Simulation summary

CsCaH2F (space group #123); SOGGA; C13 17.27 GPa; C33 105.8 GPa; C44 22.59 GPa; isotropic Poisson ratio (VRH) 0.207; speed of sound (longitudinal, polycrystalline) 4.290 km/s; polycrystalline transverse sound velocity 2.609 km/s
Pt4SnSi (space group R-3m); r²SCAN; Im ε_inter at ħω = 0.5 eV 30; Im ε_inter at ħω = 0.75 eV 26; Im ε_inter at ħω = 1 eV 31; Im ε_inter at ħω = 1.25 eV 32; Im ε_inter at ħω = 1.5 eV 32; Im ε_inter at ħω = 2 eV 20
Ge2AlTaO6 (space group #146), atomically thin sheet, 1 layer; vdW-DF-C09; surface IP 5.89 eV
a-Ge45Ga16Se39; r2SCAN+rVV10 (remark: a learned potential made the glass); density ρ 4.960 g/cm³; modulus of elasticity 49.507 GPa; mean coordination number (MCN) 3.397; mean bond length ⟨d⟩ 2.474 Å; formation energy E_f -0.183 eV per atom
BaCo2Ge2 (100) (space group #139), 4.0 Å film; SevenNet-0 (machine-learned potential); surface energy per unit area 0.81 J/m2
HfVO4 (space group #12); r²SCAN; average volume per atom 12.9 Å^3/atom
Sr2Pd2In (space group C2/c); r2SCAN+rVV10; calculated electronic band gap 0.00 eV
a-Ta28.57O71.43, osmium substitutional on tantalum, mean over sites; HSE (remark: this method missed its lab check; a learned potential made the glass; often inside a band); E_vert(-2→-3) referenced to the valence band maximum 4.94 eV; EC − Et, vertical transition -2 → -3 -0.05 eV
PbGa2O4 (space group #40), at 300 K; r²SCAN; lattice thermal conductivity along the a axis within a single 100 nm grain 1.1 W/m-K; intragrain lattice thermal conductivity along b for a grain size of 100 nm 1.1 W/m-K; grain-interior phonon thermal conductivity parallel to c at 100 nm grain size 1.0 W/m-K
ZrTiPbS2 (space group #63); HSE12s; electronic DOS in a window of about ±0.2 eV centered on the Fermi energy 0.561 states/eV per atom
NaRhF6 (space group Fm-3m), (001) surface, 8.3 Å film; r2SCAN+rVV10; net magnetic moment μ 0.25 Bohr magnetons per atom
CoIr8 (space group #139); r2SCAN + SOC; MCA constant 2.96 MJ/m³; MCA energy 2.3 meV per magnetic atom